* ZrNiRuZn [Pmmm, no. 47]: r2SCAN meta-GGA mean interband ε2 from 800 to 2500 nm 36
* CuCd$_2$InSe$_4$ [Cm, no. 8], ε$_{biax}$ = -1% in the (010) plane: r2SCAN meta-GGA energy relative to the unstrained cell 1.317 meV/atom, mean in-plane stress, positive in tension -0.791 GPa
* Sr$_3$Mg$_7$Zn$_2$ [R$\bar{3}$m, no. 166]: r2SCAN meta-GGA nearest neighbours (Mg–Zn) 2.82 Å, nearest neighbours (Mg–Mg) 3.15 Å, nearest neighbours (Sr–Zn) 3.65 Å, nearest neighbours (Sr–Mg) 3.71 Å
* In$_6$Al$_2$N$_3$As$_5$ [R3m, no. 160]: PET-OMat-S (machine-learned potential) lowest optical phonon at the zone centre (negative if imaginary) 15.06 cm⁻¹
* ScMg$_2$Au$_2$Zn$_2$ [R$\bar{3}$m, no. 166]: r2SCAN meta-GGA formation energy -0.50 eV/atom
* Cs$_3$MnF$_7$ [P4/mbm, no. 127]: HSE06 hybrid DFT electronic permittivity 2.34, refractive index 1.53, birefringence 0.016, reflectance below the gap 0.044, electronic polarisability 16.0 Å³ per formula unit
* Pb$_2$Cu(PO$_4$)$_2$ [C2/m, no. 12]: r²SCAN+U energy above hull 5 meV/atom, density 5.79 g/cm³, formation energy with spin-orbit coupling -1.974 eV/atom
* C6H6Se4 [P21], at 1.5 GPa: rVV10 mean electron effective mass 1.82 m_e
* P63/mmc Tm(10-11) on I41md NbP(001): r²SCAN+rVV10 shortest distance across 2.94 Å
* In$_9$SnBi$_2$ [P4/mmm, no. 123], ε$_{biax}$ = +1% in the (001) plane: r2SCAN meta-GGA lattice constant a 4.633 Å, lattice constant c 15.71 Å, density 7.729 g/cm³, mean distance to the nearest neighbour 3.278 Å, shortest distance from Sn to its first shell of neighbours 3.276 Å, longest distance from Sn to its first shell of neighbours 3.417 Å
* Nb$_5$B$_6$ [Cmmm, no. 65]: r2SCAN meta-GGA thermal expansion at 300 K (a) 4.1 ppm/K, thermal expansion at 300 K (b) 5.6 ppm/K, thermal expansion at 300 K (c) 6.0 ppm/K
* NdTeCl [P4/nmm, no. 129]: r²SCAN + spin-orbit coupling (remark: The undoped crystal's own electrons and holes change the coefficient by 10 μV/K or more up to 10¹⁸ per cm³ at 600 K and up to 10¹⁹ at 900 K, and the second set's often at heavier doping and lower temperature too. Those values hang on the gap, and on giving electrons and holes the same relaxation time. r2SCAN usually makes a gap too narrow. In the DFT code and without spin-orbit coupling, HSE06 gives these bands a gap of 1.00 eV) undoped Seebeck coefficient with scattering by density of states (300 K) -60 μV/K, undoped Seebeck coefficient with scattering by density of states (600 K) -135 μV/K, undoped Seebeck coefficient with scattering by density of states (900 K) -158 μV/K
* Er$_2$Ru$_2$O$_7$ [Fd$\bar{3}$m, no. 227]: r2SCAN meta-GGA (remark: 4f levels left out; 4f moments left out) gap slope with pressure -3.9 meV/GPa, computed gap slope with log volume 0.83 eV, computed least direct gap slope with log volume 0.84 eV, log moment slope with log volume 0.37, hydrostatic bulk modulus 216 GPa
* Mg2CdSeS2 [Cmc21], at 300 K: r²SCAN+rVV10 cubic forces at classical thermal displacements percent of harmonic 22, four phonon percent of heat carrying phonons scattering 13, tunnelling percent of conductivity 2
* Co$_2$P contact on ZnO(000$\bar{1}$): r²SCAN with HSE06 band edges (remark: this method failed its lab check) hole barrier 2.54 eV
* diamond cubic Si, Au$_{Si}$–S$_{Si}$ center: r2SCAN meta-GGA transition level above valence band (+1/0) 0.35 eV, transition level above valence band (0/-1) 0.76 eV